Crystal	Symmetry	Case	expt.	Theory	Remark	Result
Cs2KLaI6	Fm-3m	-	-	SG4	-	direction-averaged optical dielectric constant 3.163; isotropically averaged refractive index n(λ → ∞) 1.778; birefringence Δn (n_e − n_o) 0.000
monoclinic Sc5GaN6	Cm, No. 8	-	-	r2SCAN+D3(BJ)-ATM	-	direction-averaged optical dielectric constant 6.062; isotropically averaged refractive index n(λ → ∞) 2.462
trigonal RbTlS	P3m1, No. 156	-	-	r2SCAN+D3(BJ)	-	direction-averaged optical dielectric constant 5.125; isotropically averaged refractive index n(λ → ∞) 2.264
hexagonal GaBr2I	P6_3/mmc, No. 194	under biaxial strain of -1.5% in the (11-20) plane	-	DFT-PBEsol	doubtful	direction-averaged optical dielectric constant 5.339; isotropically averaged refractive index n(λ → ∞) 2.311
monoclinic Ba2SrWO6	C2/m, No. 12	-	-	DFT-PBEsol	-	direction-averaged optical dielectric constant 4.503; isotropically averaged refractive index n(λ → ∞) 2.122
Li2SnN2	P-3m1	-	-	DFT-PBEsol	-	direction-averaged optical dielectric constant 6.277; isotropically averaged refractive index n(λ → ∞) 2.506; birefringence Δn (n_e − n_o) -0.301
tetragonal ordered Cs0.5Rb0.5MgAs	P4mm, No. 99	-	-	DFT-PBEsol	doubtful	direction-averaged optical dielectric constant 7.266; lattice thermal conductivity (κ_xx + κ_yy + κ_zz)/3 at 300 K 2.310 W m-1 K-1; κ_L (⊥ c, 300 K) 3.108 W m-1 K-1; c-axis κ_lat at 300 K 0.716 W m-1 K-1; mean phonon thermal conductivity κ_ph at 300 K, excluding phonon-isotope scattering 2.347 W m-1 K-1; isotropically averaged refractive index n(λ → ∞) 2.696
monoclinic Sr2CaSnTe2Se2	P2/m, No. 10	-	-	DFT-r2SCAN	-	direction-averaged optical dielectric constant 6.882; isotropically averaged refractive index n(λ → ∞) 2.623
rhombohedral CsK2Au3Bi2	R-3m, No. 166	at the lattice parameters of CsRb2Au3Bi2	-	DFT-PBEsol	doubtful	direction-averaged optical dielectric constant 11.18; isotropically averaged refractive index n(λ → ∞) 3.343
CaCl2	Fm-3m	-	CaCl2 (hydrophilite, Pnnm): refractive index 1.605 (at 589 nm)	DFT-PBEsol	-	direction-averaged optical dielectric constant 3.223; isotropically averaged refractive index n(λ → ∞) 1.795; birefringence Δn (n_e − n_o) 0.000
Ba2SrO3	Immm	-3% uniaxial strain along [010]	-	DFT-PBEsol	-	direction-averaged optical dielectric constant 4.204; isotropically averaged refractive index n(λ → ∞) 2.050; lowest optical phonon frequency at Γ (imaginary shown as negative) 11.77 cm^-1
tetragonal RbMgSb	P4/nmm, No. 129	-	-	DFT (LDA)	doubtful	direction-averaged optical dielectric constant 7.819; isotropically averaged refractive index n(λ → ∞) 2.796
ScB3N4	Pm	-	-	DFT-PBEsol	doubtful	direction-averaged optical dielectric constant 7.257; isotropically averaged refractive index n(λ → ∞) 2.694
tetragonal cadmium monosulfide (CdS)	P4_2/mnm, No. 136	uniaxial strain ∥ [110]: -3.6%	unstrained CdS (P63mc): electronic permittivity 5.3; unstrained CdS (greenockite, P63mc): refractive index 2.5	r2SCAN+D4	-	direction-averaged optical dielectric constant 5.207; isotropically averaged refractive index n(λ → ∞) 2.282
rocksalt zinc monoxide	-	-	ZnO (P63mc): electronic permittivity 3.7 (optical frequencies), refractive index 2 (visible); ZnO (zincite, P63mc): size of the birefringence 0.016 (at 589 nm, natural crystal, 99.63% ZnO)	PBEsol+D4	-	direction-averaged optical dielectric constant 5.396; isotropically averaged refractive index n(λ → ∞) 2.323; birefringence Δn (n_e − n_o) 0.000
rhombohedral RbScTe2	R3m, No. 160	-	-	DFT-PBEsol	doubtful	direction-averaged optical dielectric constant 8.366; isotropically averaged refractive index n(λ → ∞) 2.892
Ba2TlTaO6	Fm-3m	-	-	r2SCAN+D3(BJ)-ATM	-	direction-averaged optical dielectric constant 4.814; isotropically averaged refractive index n(λ → ∞) 2.194; birefringence Δn (n_e − n_o) 0.000
Na2Al2SSe3	C2	on the lattice of Ag2Al2SSe3	-	r2SCAN+D3(BJ)-ATM	-	direction-averaged optical dielectric constant 4.130; isotropically averaged refractive index n(λ → ∞) 2.032
tetragonal Fr2K2OCl2	I4/mmm, No. 139	-	-	DFT-PBEsol	doubtful	direction-averaged optical dielectric constant 3.064; isotropically averaged refractive index n(λ → ∞) 1.750
monoclinic Li4Sr3SnGeN6	Cm, No. 8	-	-	DFT-PBEsol	-	direction-averaged optical dielectric constant 5.805; isotropically averaged refractive index n(λ → ∞) 2.409
orthorhombic Rb2PdS2	Immm, No. 71	-	-	DFT-PBEsol	-	direction-averaged optical dielectric constant 5.725; isotropically averaged refractive index n(λ → ∞) 2.393
Li2ThSnSe4	P2/m	-3% biaxial strain in the (001) plane	-	DFT-r2SCAN	doubtful	direction-averaged optical dielectric constant 8.240; isotropically averaged refractive index n(λ → ∞) 2.871
tetragonal ordered Sc0.5Ga0.25Al0.25N	P4/mmm, No. 123	-	-	DFT-PBEsol	doubtful	direction-averaged optical dielectric constant 11.01; isotropically averaged refractive index n(λ → ∞) 3.317
monoclinic Y3AlIn2O9	Cc, No. 9	-	-	DFT-PBEsol	-	direction-averaged optical dielectric constant 4.260; isotropically averaged refractive index n(λ → ∞) 2.064